{"compound": "BSi2Sb", "space_group": "#122", "method": "PBEsol", "lowest optical phonon at the zone centre (negative if imaginary) [cm⁻¹]": 104.1}
{"compound": "Ir4P4Te3S", "space_group": "#146", "system": "biaxial ε∥ = +1.5%, (0001) plane", "method": "HSE06", "lowest optical phonon at the zone centre (negative if imaginary) [cm⁻¹]": 103.5}
{"compound": "RbYS2", "space_group": "#194", "system": "biaxial ε∥ = +2.25%, (10-10) plane", "method": "PET-OMat-S (machine-learned potential)", "lowest optical phonon at the zone centre (negative if imaginary) [cm⁻¹]": 38.27}
{"compound": "Fr2TlGaCl6", "space_group": "#225", "system": "in the unit cell of Fr2TlInCl6", "method": "r2SCAN", "lowest optical phonon at the zone centre (negative if imaginary) [cm⁻¹]": 27.37, "mean electronic relative permittivity": 3.086, "long-wavelength refractive index (mean over directions)": 1.757, "birefringence (extraordinary less ordinary index)": 0.000}
{"compound": "Sc3Hf2TaIr6", "space_group": "#65", "method": "MACE-MPA-0 (machine-learned potential)", "lowest optical phonon at the zone centre (negative if imaginary) [cm⁻¹]": 64.52}
{"compound": "Rh2O3(II)-type diindium trioxide", "system": "biaxial ε∥ = -1.5%, (010) plane", "method": "PET-OMat-S (machine-learned potential)", "lowest optical phonon at the zone centre (negative if imaginary) [cm⁻¹]": 94.04}
{"compound": "KAlO2 (potassium metaaluminate)", "space_group": "#61", "system": "+1.6% biaxial strain parallel to (001), zero out-of-plane strain", "method": "PBEsol", "lowest optical phonon at the zone centre (negative if imaginary) [cm⁻¹]": -25.88, "mean electronic relative permittivity": 2.747, "long-wavelength refractive index (mean over directions)": 1.657, "experiment": "unstrained KAlO2 (Pbca): refractive index = 1.603 (at 589 nm)"}
{"compound": "C8H6O4", "space_group": "#2", "system": "pressurized to 1 GPa", "method": "PET-OMAD-S+D3(BJ) (machine-learned potential)", "lowest optical phonon at the zone centre (negative if imaginary) [cm⁻¹]": 73.37}